When Rb3MnO3 (space group P21/c) is calculated with r2SCAN+U, the Cv(50 K) is 57.4 J/(mol K), the Cv(100 K) is 100.1 J/(mol K), the Cv(200 K) is 137.9 J/(mol K), the Cv(298 K) is 154.0 J/(mol K), the Cv(600 K) is 168.7 J/(mol K) and the Cv(1000 K) is 172.2 J/(mol K).
When titanium mononitride (space group P63/mmc) is calculated with r2SCAN with the coupling to phonons, the electronic specific heat coefficient γ calculated with r2SCAN is 2.98 mJ/(mol K²). Experiment gives TiN (B1, Fm-3m) a Sommerfeld coefficient of 3.3 mJ/(mol K²) (low-temperature specific heat).